crystal; space group; functional; result
Br2MgNa4Te2; I4/mmm; PET-MAD-S 1.6 (machine-learned potential); "unit cell volume 488.5 Å³; number of formula units Z 2; volume per atom 27.14 Å³"
CaNb2Ir2; I4/mmm; r2SCAN meta-GGA; unit cell volume (Z = 2) 206.0 Å³
N6Ti3VW2; Amm2; DFT (PBE); "unit cell volume 231.2 Å³; number of atoms in the cell 24"
HfO12V4; P21; HSE06 hybrid DFT; unit cell volume (Z = 2) 638.2 Å³
AgRhSe2; R3m; r2SCAN meta-GGA; unit cell volume (hexagonal axes, Z = 3) 235.4 Å³
BaK2SiTe4; P-421c; r2SCAN+rVV10; "unit cell volume 576.6 Å³; number of atoms in the cell 16; volume per atom 36.04 Å³"
O3SSn2; R-3m; r2SCAN meta-GGA; "unit cell volume (hexagonal axes) 595.8 Å³; number of formula units Z 6"
Fe2GaN3; Imm2; PET-OMat-S (machine-learned potential); unit cell volume (12 atoms) 124.4 Å³
MgSeSn4Te4; I4mm; HISS; "unit cell volume 602.5 Å³; number of atoms in the cell 20"
MoPd; R-3m; PET-OMAD-S (machine-learned potential); "unit cell volume (hexagonal axes) 88.64 Å³; number of formula units Z 3"
Br8K3PbTl3; R-3m; r2SCAN+rVV10; "unit cell volume (hexagonal axes) 1694 Å³; number of atoms in the cell 45"
In3PdRh2Y3; P-62m; r2SCAN meta-GGA; unit cell volume (9 atoms) 192.2 Å³
NaPbLuO4; Pmc21; r2SCAN meta-GGA; "unit cell volume 184.2 Å³; number of atoms in the cell 14; volume per atom 13.16 Å³"
Br2CaClPb2Sb; P4/mmm; DFT-LDA; "unit cell volume (Z = 1) 222.4 Å³; volume per atom 31.77 Å³"
cuprite (copper(I) oxide); -; PBE+D3(BJ); "unit cell volume 78.77 Å³; number of atoms in the cell 6"
In4PSb3; P-43m; PET-OMat-S+D3(BJ) (machine-learned potential); "unit cell volume 260.5 Å³; number of formula units Z 1; volume per atom 32.56 Å³"
Cl11CsNb4; Pmma; r2SCAN+rVV10; "unit cell volume 745.6 Å³; number of atoms in the cell 32"
NdTh; R-3m; r2SCAN meta-GGA; unit cell volume (hexagonal axes, Z = 3) 200.2 Å³
Al2C2Ca; P-3m1; r2SCAN meta-GGA; "unit cell volume 64.89 Å³; number of formula units Z 1"
B1 yttrium monotelluride; -; DFT (PBE); "unit cell volume 234.6 Å³; number of atoms in the cell 8"
CsTe3TmZn; Cmcm; r2SCANh; unit cell volume (Z = 4) 867.4 Å³
Co2S6Ta9; P-62m; r2SCAN meta-GGA; "unit cell volume 605.9 Å³; number of atoms in the cell 34"
lanthanum silver oxysulfide; P3m1; r2SCAN meta-GGA; unit cell volume (Z = 1) 88.31 Å³
Ba2TiTaO6; P4/mmm; r2SCAN meta-GGA; "unit cell volume 133.1 Å³; number of atoms in the cell 10; volume per atom 13.31 Å³"